DFT results

RaLaFeO₄ (I4mm) by HSE → maximum magnitude of the atomic-sphere moment μ(Fe) 3.84 μB, maximum magnitude of the atomic-sphere moment μ(O) 0.19 μB
RuRh₇ (Fm3̄m) by r²SCAN → modulus of rigidity 170 GPa, modulus of elasticity in tension 426 GPa, negative ratio of transverse to axial strain 0.25, crystal density 12.5 g/cm3, bulk modulus of elasticity 290 GPa, universal anisotropic index 0.29
CdO (F-43m) by r²SCAN → non-SOC r2SCAN band gap 0.06 eV; vs expt.: CdO (Fm-3m): optical gap = 2.1 eV (mostly optical data, may exceed electronic gap)
Re₃SnGe₂ (P6/mmm) by r²SCAN (remark: without LO-TO splitting) → highest phonon wavenumber at q = 0 (without LO–TO splitting) 258 cm^-1
D022 VPd₃ by r²SCAN → spectral extent of optical hyperbolicity 0.00 eV, average interband ε₂ between 800 and 2500 nm 62
Ta6Fe5Rh (Immm) by r²SCAN → number of electrons in occupied 5d states per Ta atom 4.0, occupied Ta 5d band centre relative to EF -2.86 eV, number of electrons in occupied 3d states per Fe atom 6.8, occupied Fe 3d band centre relative to EF -2.23 eV, number of electrons in occupied 4d states per Rh atom 8.1, occupied Rh 4d band centre relative to EF -4.01 eV
hexagonal Mg(101̄1)/orthorhombic Ca₂Si(001) contact by r²SCAN+rVV10 with HSE06 band edges (remark: this method failed a lab check: a barrier's change between two metals on one substrate) → electron injection barrier 0.29 eV, hole injection barrier 0.39 eV
Sr₂GaNbO₆ (I4/m) by GGA-PBEsol (remark: doubtful: the cell is unstable against strain in DFT) → bulk modulus K 171 GPa
CdIr2Sn2 (P-3m1) by GGA-PBEsol → lowest ω_opt(Γ) (< 0 if imaginary) 73.71 cm^-1
Sc4As3Te (Cmmm) by r²SCAN → number of electrons in occupied 5s states per Te atom 1.7, occupied Te 5s band centre relative to EF -12.63 eV, number of electrons in occupied 5p states per Te atom 4.6, occupied Te 5p band centre relative to EF -4.23 eV
BaNiS₂ (P4/nmm), (110) surface plane, outermost layer a half-occupied layer of S, subsurface BaNiS by r²SCAN → vacuum work function 4.65 eV
orthorhombic calcium hafnate (Pnma), (100) surface plane, outermost layer 2 O, subsurface CaO, from the bulk band edges by r²SCAN → surface electron affinity 1.74 eV
Be₂Cu₄SiGeSe₈ (Imm2) by PET-OMAD-S (machine-learned potential) → vt (polycrystal) 2.328 km/s, Debye temperature from elastic wave velocities 287.2 K
BaNbF₆ (R3̄m) by r²SCAN → valence band effective density of states Nv at 300 K 2.5e+21 cm⁻³
C₆HN₂OS₄ (Fdd2) by r²SCAN+rVV10 → unsigned quadrupole coupling constant (QCC) of O 9.61 MHz, highest ν_NQR(O) 2.86 MHz
Fe₆Ti₄O₁₅ (P1̄) by HSE06, on the structure from r²SCAN+U, of the electrons alone, at long wavelengths → refractive index anisotropy (Δn) 0.354, optical refractive index 2.456
InTi₅N₄ (P6₃/mmc) by r²SCAN → modulus of rigidity 141 GPa, modulus of elasticity in tension 347 GPa
beta-gallium oxide (C2/m), aluminum–iron defect pair (AlGa–FeGa) by r²SCAN → Eb (Al_Ga (q = 0) + Fe_Ga (q = +1) ⇌ (Al_Ga–Fe_Ga) (q = +1), > 0 is attractive) -0.01 eV, Eb (Al_Ga (q = 0) + Fe_Ga (q = 0) ⇌ (Al_Ga–Fe_Ga) (q = 0), > 0 is attractive) 0.02 eV, Eb (Al_Ga (q = 0) + Fe_Ga (q = -1) ⇌ (Al_Ga–Fe_Ga) (q = -1), > 0 is attractive) 0.03 eV
CeNiGa₆ (P4/mmm), (001) surface plane, outermost layer a half-occupied layer of Ce, subsurface Ga by r²SCAN → vacuum work function 3.38 eV
KRb₃Sr₄As₄ (I4mm) by HSE → V/N 39.5 Å3/atom
LaSiP₂F (Pca2₁), (210) surface plane by r²SCAN → γ_surf 0.71 J/m²
K2ThI2Br4 (C2/m) by rVV10 → maximum zone-centre vibrational frequency of the computational cell 169.9 cm^-1
Na₂TiPoO₆ (R3) by r²SCAN → E_form -1.91 eV per atom
CuGa₂(SeO₃)₄ (P2₁/c) by r²SCAN+U+rVV10 → shortest Se–O bond length 1.68 Å, shortest Ga–O bond length 1.90 Å, shortest Cu–O bond length 1.92 Å